Calculated properties

DFT (PBEsol) predicts that rhombohedral Al₂C₃Hf₅ [R3̄m] has a unit cell volume (hexagonal axes, 30 atoms) of 464.8 Å³ and a volume per atom of 15.49 Å³. r²SCAN+U gives triclinic Fe₂InO₄ [P1] a unit cell volume of 84.42 Å³ and a number of atoms in the cell of 7. PET-OMat-S (machine-learned potential) predicts that cubic AgCuGaY [F4̄3m] has a unit cell volume (16 atoms) of 293.9 Å³. DFT (PBEsol) gives NaYIr5Cu5 [Cmm2] a unit cell volume of 371.6 Å³ and a number of formula units Z of 2. DFT (PBE) predicts that monoclinic Cs₂Hg₃I₈ [Cm] has a unit cell volume of 1369 Å³ and a number of atoms in the cell of 26. r²SCAN+rVV10 predicts that triclinic Cs₃F₃S₁₀W₅ [P1] has a unit cell volume of 934.9 Å³ and a number of atoms in the cell of 42. r2SCAN meta-GGA predicts that orthorhombic MgO₅Ru₂ [Imm2] has a unit cell volume (Z = 2) of 169.9 Å³. MACE-MPA-0 (machine-learned potential) gives tetragonal Ag₂Cu₄Ni [I4mm] a unit cell volume (Z = 2) of 190.4 Å³. r2SCAN meta-GGA predicts that rhombohedral CsO₂Sc [R3̄m] has a unit cell volume (hexagonal axes) of 193.7 Å³ and a number of atoms in the cell of 12. DFT (PBEsol) predicts that Ge3Si [C2/m] has a unit cell volume of 352.3 Å³ and a number of formula units Z of 4. r²SCAN+rVV10 gives rhombohedral HgInPSe [R3m] a unit cell volume (hexagonal axes, 12 atoms) of 323.8 Å³ and a volume per atom of 26.98 Å³. HSE06 hybrid DFT predicts that rhombohedral Ag₂AlCuSc₄ [R3̄m] has a unit cell volume (hexagonal axes, Z = 3) of 466.4 Å³. r²SCAN+U predicts that GdNi7O12 [Im-3] has a unit cell volume (40 atoms) of 374.0 Å³. r2SCAN meta-GGA predicts that rhombohedral LiNbS₂ [R3m] has a unit cell volume (hexagonal axes) of 572.0 Å³, a number of formula units Z of 9 and a volume per atom of 15.89 Å³. DFT (PBEsol) predicts that defect stannite HgIn₂Te₄ has a unit cell volume of 479.4 Å³ and a number of formula units Z of 2. MACE-MPA-0+D3(BJ) (machine-learned potential) gives tetragonal H₄Li₂Ni [I4/mmm] a unit cell volume (14 atoms) of 109.4 Å³. r²SCAN+rVV10 predicts that RbCrTe2 [P-3m1] has a unit cell volume of 122.5 Å³, a number of atoms in the cell of 4 and a volume per atom of 30.63 Å³. MACE-MPA-0 (machine-learned potential) gives Sr2IrCu [R3m] a unit cell volume (hexagonal axes, 12 atoms) of 383.7 Å³. r2SCAN meta-GGA gives MgZnO2 [P-4m2] a unit cell volume of 47.24 Å³ and a number of formula units Z of 1. r2SCAN meta-GGA predicts that orthorhombic Al₂O₅V [Pnnm] has a unit cell volume of 368.0 Å³ and a number of atoms in the cell of 32. r2SCAN meta-GGA predicts that hexagonal diamond Sn [P63/mmc] has a unit cell volume of 141.4 Å³ and a number of atoms in the cell of 4. r2SCAN meta-GGA gives L11 CuNi [R3̄m] a unit cell volume (hexagonal axes, 6 atoms) of 65.06 Å³ and a volume per atom of 10.84 Å³. r2SCAN meta-GGA predicts that orthorhombic Al₄IrNi₂Ru [Pmm2] has a unit cell volume of 100.8 Å³, a number of atoms in the cell of 8 and a volume per atom of 12.60 Å³. DFT-LDA predicts that LuH2O2Cl [P21/m] has a unit cell volume (Z = 2) of 128.0 Å³.